Calculated properties

Ca3OSi (space group R-3m, No. 166) by HSE06 → volume of the unit cell (hexagonal axes, 45 atoms) 948.1 Å³
Cu3NbO4 (space group I-42m, No. 121) by r2SCAN → volume of the unit cell 197.6 Å³, number of atoms in the cell 16, volume per atom 12.35 Å³
Co2Sc (space group Fd-3m, No. 227) by PET-OMATPES (a learned potential that was trained on r2SCAN), at its own relaxed structure and not DFT's → volume of the unit cell 329.5 Å³, number of formula units Z 8
CSi3 (space group P3m1, No. 156) by PBEsol → volume of the unit cell (4 atoms) 58.00 Å³
Si5C3Ge2 (space group P3m1) by PBEsol → volume of the unit cell 135.1 Å³, number of formula units Z 1
V6W5Mo (space group Immm) by PBEsol → volume of the unit cell (Z = 2) 339.2 Å³
CMo3 (space group Pnma, No. 62) by PET-OMat-S (machine-learned potential) → volume of the unit cell 205.6 Å³, number of atoms in the cell 16, volume per atom 12.85 Å³
InNaSe2 (space group R-3m, No. 166) by PBEsol → volume of the unit cell (hexagonal axes, 12 atoms) 285.7 Å³
Hg2MgS6Zn3 (space group P3m1, No. 156) by r2SCAN → volume of the unit cell 265.4 Å³, number of formula units Z 1
SrPd4Pt (space group Cmmm) by MACE-MPA-0 (machine-learned potential) → volume of the unit cell (Z = 2) 230.8 Å³
NdMnIrSi2 (space group P4/nmm) by r2SCAN → volume of the unit cell 179.6 Å³, number of atoms in the cell 10
B4N3Sb (space group P-6m2) by r2SCAN+D3(BJ) → volume of the unit cell 101.5 Å³, number of formula units Z 1
SSiTe (space group P21/c, No. 14) by r2SCAN+rVV10 → volume of the unit cell (12 atoms) 349.6 Å³, volume per atom 29.13 Å³
Al5Co6Ga (space group Cmmm, No. 65) by HSE06 → volume of the unit cell 267.5 Å³, number of atoms in the cell 24, volume per atom 11.15 Å³
Cd4S3Se (space group Pm, No. 6) by HSE06 → volume of the unit cell 211.1 Å³, number of atoms in the cell 8
Mg2PbS3 (space group P-3m1, No. 164) by B3PW91 → volume of the unit cell (6 atoms) 123.3 Å³